Calculated properties

At the r²SCAN+rVV10 level, AgCu2PO4 in P-1 shows an enthalpy of formation of -1.26 eV atom⁻¹.

At the DFT-r2SCAN level, the Y-Ru-Ir compound Y5RuIr2 in Pbam shows a bare intraband plasma frequency ħω_p of 2.41 eV, a smallest principal Drude plasma energy ħω_p of 2.34 eV, a lowest bulk plasmon energy of 11.64 eV, a solar absorptance αs (opaque) of 45 %, a visible light transmission (VLT) through a 10 nm film of 21 % and a hyperbolic spectral bandwidth Δ(ħω) of 0.00 eV.

According to DFT-r2SCAN, FrClF3 in I4/mmm has an energy above the ground-state hull of 4 meV/atom, a density ρ of 4.89 g/cm3 and an energy of formation including the spin-orbit interaction of -1.625 eV atom⁻¹.

At the r²SCAN+rVV10 level, InGeSe3 in P-31m shows a density ρ of 5.50 g/cm3, an E_compound − E_competing phases of -41 meV/atom and an atomisation energy per atom of 3.48 eV atom⁻¹.

According to PET-OMat-S (machine-learned potential), neutral Nb_Fe in Nb-Fe compound NbFe2 in Fd-3m (24-atom supercell, Fe-rich conditions) has a formation enthalpy of 1.45 eV.

At the DFT-r2SCAN level, CaTiS3 (calcium titanium sulfide) in Pnma shows a splitting of the top two valence bands of 0.03 eV.

At the r²SCAN+rVV10 level, Ba7AgBi2O2 (barium silver bismuth oxide) in I4/mmm shows a minimum Ba–O interatomic distance of 2.67 angstrom, a minimum Ba–Bi interatomic distance of 3.55 angstrom and a minimum Ba–Ag interatomic distance of 3.78 angstrom.

At the DFT-r2SCAN level, the (113) facet of Cu-Zn-Ga compound Cu4Zn3Ga in P4/mmm shows a γ_surf of 1.35 J/m2.

At the DD-r²SCANH level, C7H5IO2 in P2_1 (at a pressure of 3 GPa) shows a calculated min. direct gap of 3.413 eV.

At the DFT-r2SCAN level, RbTlO2 (rubidium thallium oxide) in R-3m shows a calculated electronic band gap of 1.29 eV.

At the r²SCAN+U+rVV10 level, NaBiVCl6 (sodium bismuth vanadium chloride) in P-31c shows a modulus of the V atomic spin moment with SO coupling of 2.50 μB and a total spin moment (SOC included) of 2.99 μB per formula unit.

At the DFT-r2SCAN level, MgIrF6 (magnesium iridium fluoride) in R-3 shows a mean Bader charge on magnesium atoms of 1.81 e, a mean Bader charge on iridium atoms of 2.23 e and a mean Bader charge on fluorine atoms of -0.67 e.

At the r²SCAN+rVV10 level, C12H22Br2MgN10O6 in P-1 shows a Bader volume averaged over Mg sites of 4.6 Å³, a Bader volume averaged over C sites of 9.6 Å³, a Bader volume averaged over O sites of 19.2 Å³, a Bader volume averaged over N sites of 13.2 Å³, a Bader volume averaged over H sites of 3.5 Å³ and a Bader volume averaged over Br sites of 43.4 Å³.

At the DFT-r2SCAN level, the Sc-Pd-Ga compound Sc2Pd3Ga2 in C2/m shows a mean Bader charge on scandium atoms of 1.64 e, a mean Bader charge on palladium atoms of -1.08 e and a mean Bader charge on gallium atoms of -0.02 e.

At the DFT-r2SCAN level, Ba2AgZn4Si3 (barium silver zinc silicide) in P-4m2 shows an imaginary part of the interband dielectric function at 0.5 eV of 37, an imaginary part of the interband dielectric function at 0.75 eV of 21, an imaginary part of the interband dielectric function at 1 eV of 20, an imaginary part of the interband dielectric function at 1.25 eV of 21, an imaginary part of the interband dielectric function at 1.5 eV of 19 and an imaginary part of the interband dielectric function at 2 eV of 23.

At the DFT-r2SCAN level, Pt3ZnSi5 (platinum zinc silicide) in C2/c shows a position of the reflectivity dip of 430 nm and a reflectivity at the dip of 34 %.